Calculated properties

* C1 Mn2 Nb3 (P4_132), double counting: fixed, bands: r2scan, kelvin: 600: r²SCAN+DMFT at 600 K with a fixed double counting minimum of the magnetic-ion character at the VBM and at the CBM (DMFT, 0 if gapless or if the gap is set by a wide band) 0.00 %
* B1 Mn3 Sn1 Y1 (P6/mmm), double counting: fixed, kelvin: 600: r²SCAN+DMFT at 600 K with a fixed double counting minimum of the magnetic-ion character at the VBM and at the CBM (DMFT, 0 if gapless or if the gap is set by a wide band) 0.00 %